First-principles data

When electrons in BaSeS2 (P-421m) is calculated with r²SCAN+SOC, the thermoelectric power (TEP) at 300 K with doping of 1e+18 per cubic centimetre is -462 μV K⁻¹, the thermoelectric power (TEP) at 300 K with doping of 1e+19 per cubic centimetre is -268 μV K⁻¹, the thermoelectric power (TEP) at 300 K with doping of 1e+20 per cubic centimetre is -108 μV K⁻¹ and the thermoelectric power (TEP) at 300 K with doping of 1e+21 per cubic centimetre is -60 μV K⁻¹.